Ga2Al4O9 (P-3c1, No. 165), (01-12) surface plane by r²SCAN → E_surf 1.8 J m-2
calcium pyrovanadate (C2/m, No. 12), vanadium antisite on the Ca site by r2SCAN with HSE06 band edges → emission FWHM at 300 K for electron capture in charge state +2 0.59 eV
K2CuCo2(SH)S3 (Aem2, No. 39) by r²SCAN → maximum altermagnetic splitting ΔE_max 0.19 eV, average altermagnetic spin splitting 0.049 eV, energy of the lowest non-altermagnetic order relative to the lowest altermagnetic order 0.9 meV per magnetic atom
CaAu2O4 (I41/a, No. 88), Ca-site Co by r2SCAN with HSE06 band edges → emission FWHM at 300 K for electron capture in charge state +1 0.31 eV
CaMg2 (Fd-3m) by r²SCAN → EFG V_zz (Ca) 0.00 ×10²¹ V/m², EFG V_zz (Mg) -0.18 ×10²¹ V/m², asymmetry parameter η of the Mg EFG tensor 0.00, modulus of the magnesium nuclear quadrupole coupling e²Qq/h 0.847 MHz, highest zero-field quadrupole resonance frequency of the Mg nuclei 0.254 MHz
V5Au (Cmmm, No. 65) by r²SCAN → cell volume per atom 14 Å³ per atom
NaTeI4 (I-4m2, No. 119) by r2SCAN+rVV10 → mean Bader charge on sodium atoms 0.85 e, mean Bader charge on tellurium atoms 0.60 e, mean Bader charge on iodine atoms -0.36 e
YCrFeSi2 (I-4m2, No. 119) by r²SCAN → minimum chromium–silicon bond distance d_min 2.38 Å, minimum iron–silicon bond distance d_min 2.38 Å, minimum yttrium–silicon bond distance d_min 3.02 Å
GaNb2F11 (Ibam) by r2SCAN + SOC → energy separation of the spin-split valence bands 0.00 meV, linear-in-k valence-band spin-splitting parameter 0.00 eV Å, spin splitting Δ_CB 0.00 meV, CB spin-splitting coefficient α 0.00 eV Å
Zn2PdO4 (Imma, No. 74) by r2SCAN + SOC (remark: The undoped crystal's own electrons and holes change the coefficient by 10 μV/K or more up to 10¹⁸ per cm³ at 300 K, up to 10²⁰ at 600 K and up to 10²⁰ at 900 K, and the second set's often at heavier doping and lower temperature too. Those values, of which some even have their sign reversed, hang on the gap, and on giving electrons and holes the same relaxation time. r2SCAN usually makes a gap too narrow. HSE06 gives these bands a gap of 1.53 eV) → c-axis Seebeck coefficient α_c (undoped, T = 300 K) -377 μV K⁻¹, c-axis Seebeck coefficient α_c (undoped, T = 600 K) -234 μV K⁻¹, c-axis Seebeck coefficient α_c (undoped, T = 900 K) -179 μV K⁻¹
LaCu2AlGe (P4/nmm, No. 129) by r²SCAN → cell volume per atom 18 Å³ per atom
Y3Fe2Ir4 (P-1) by r²SCAN → minimum iron–iridium bond distance d_min 2.55 Å, NN Fe–Fe separation 2.56 Å, minimum yttrium–iridium bond distance d_min 2.95 Å
Zr2AlN MAX phase, (10-11) surface plane by r2SCAN+rVV10 → work function Φ 3.9 eV
CsTl2NbTe4 (I-42m, No. 121) by AM05 (remark: doubtful) → conduction-band effective mass 0.91 mₑ
BaSi2O5 (Pnma), self-trapped hole by r²SCAN → trapping energy E_trap 1.07 eV, level energy relative to the VBM (E − E_VBM) 2.61 eV, strain energy of the distorted lattice 1.54 eV, activation energy for hopping 0.32 eV
MnRhAs2 (P-3m1, No. 164) by r²SCAN → cell volume per atom 17 Å³ per atom